First-principles data

r2SCAN meta-GGA predicts that Ca7 Na1 (Fm3̄m) has a crystal density of 1.47 g/cc, an energy relative to the most stable decomposition products of 38 meV per atom, a cohesion energy of 1.92 eV atom⁻¹ and a Fermi-level density of states of 1.26 per eV per atom.
r2SCAN meta-GGA gives GdAg2Cd4 (I4/mmm) a crystal density of 9.22 g/cc, an energy relative to the most stable decomposition products of 14 meV per atom, a cohesion energy of 2.19 eV atom⁻¹ and a Fermi-level density of states of 0.33 per eV per atom.
GGA-PBE predicts that Ba1 O8 S2 Sn1 (P3̄) (without spin polarization) has a crystal density of 3.66 g/cc and a cohesion energy of 4.77 eV atom⁻¹.
r2SCAN+rVV10 gives Fe2 Li1 S4 V1 (Fmm2) a crystal density of 3.13 g/cc and a cohesion energy of 4.49 eV atom⁻¹.
r2SCAN+rVV10 gives As7 K2 Rb1 (P1) a crystal density of 3.59 g/cc, an energy relative to the most stable decomposition products of 14 meV per atom and a cohesion energy of 2.84 eV atom⁻¹.
r2SCAN meta-GGA gives Al1 Te2 Tl1 (Pnma) (without spin polarization) a crystal density of 5.82 g/cc and a cohesion energy of 3.06 eV atom⁻¹.
r2SCAN meta-GGA gives La3 Li3 O12 W2 (P1) a crystal density of 6.75 g/cc and a cohesion energy of 6.27 eV atom⁻¹.
r2SCAN meta-GGA gives manganese thiochromite (C2/m) a crystal density of 3.83 g/cc, an energy relative to the most stable decomposition products of 49 meV per atom and a cohesion energy of 4.21 eV atom⁻¹.